Computed values

- isoferroplatinum (FePt3): r²SCAN spin polarization P of the electric current (P < 0 for minority spin) 0.0 %, minimum plasma energy ħω_p over all directions 4.21 eV, free-carrier plasma frequency along the direction where it is highest 4.21 eV, resistivity scaling figure of merit ρ0 × λ 11.0 10⁻¹⁶ Ω m², ρλ along the best axis 11.0 10⁻¹⁶ Ω m², highest ρλ among the transport axes 11.0 10⁻¹⁶ Ω m²
- Y4IrI5 (space group C2/m): r2SCAN+rVV10 spin polarization P of the electric current (P < 0 for minority spin) -2 %, √⟨v_F²⟩ 2.50 10⁵ m/s, minimum plasma energy ħω_p over all directions 0.51 eV, resistivity scaling figure of merit ρ0 × λ 105.9 10⁻¹⁶ Ω m², ρλ along the best axis 46.3 10⁻¹⁶ Ω m², highest ρλ among the transport axes 355.4 10⁻¹⁶ Ω m²
- PdSeF (space group P42/mmc): r2SCAN+rVV10 spin polarization P of the electric current (P < 0 for minority spin) 0.0 %, √⟨v_F²⟩ 7.75 10⁵ m/s, minimum plasma energy ħω_p over all directions 1.65 eV, resistivity scaling figure of merit ρ0 × λ 17.8 10⁻¹⁶ Ω m², ρλ along the best axis 6.9 10⁻¹⁶ Ω m², highest ρλ among the transport axes 83.0 10⁻¹⁶ Ω m²
- triclinic scandium titanium sulfide ScTi3S6 (space group P1): GGA-PBE spin polarization P of the electric current (P < 0 for minority spin) 0.0 %